Calculations on NiSnTe (#216) (wavelength: 633, thickness: 10) with GGA-PBEsol yield a least plasma energy over polarisations of 2.05 eV, a reflectance at 633 nm of 63 %, a plasmonic quality −ε1/ε2 at 633 nm of 0.08, a lightness L* of 83, a redness a* of 0.00 and a yellowness b* of 2. Calculations on NaMg$_5$O$_5$F (#123) with r²SCAN yield an energy above competing phases of 58 meV/atom. With GGA-PBE, we obtain for ErS$_2$ (#14) (gap: HSE06, wavelength: 589, thickness: 500) (remark: 4f levels left out) a computed Kane energy of the transition across the least direct gap of 0.00 eV. Calculations on Mn$_3$RuSnSb$_3$ (#15) with r²SCAN yield a formation energy of -0.16 eV/atom. Calculations on sodium yttrium carbonate (NaY(CO$_3$)$_2$) (#3) with r²SCAN yield a volume of 16.1 Å³/atom. With r²SCAN, we obtain for Sr3Cu2H9 (P-3m1) a density of 4.26 g/cm³, an energy above competing phases of 41 meV/atom, a cohesive energy of 2.84 eV/atom and a states at Fermi level of 0.22 per eV per atom. With GGA-PBEsol, we obtain for antifluorite sodium telluride (P = 6 GPa) a lattice constant a of 6.797 Å, a density of 3.672 g/cm³, a mean distance to the nearest neighbour of 2.943 Å, a shortest distance from Te to its first shell of neighbours of 2.943 Å, a longest distance from Te to its first shell of neighbours of 2.943 Å and a change in volume of -17.76 %. Experiment gives Na2Te (Fm-3m) at ambient pressure a density of 2.9 g/cm³. Experiment gives Na2Te (antifluorite, Fm-3m) at ambient pressure a = 7.329 Å. With r2SCAN+rVV10, we obtain for AlSeF (#187) a volume of 18.7 Å³/atom.